Computed values

crystal & space group & method & computed electronic band gap [eV] \\
\hline
K$_{2}$RbOBr & #123 & DD-RSH-CAM & 3.46 \\
InSeS & P21/c & HSE06 with spin-orbit coupling & 2.08 \\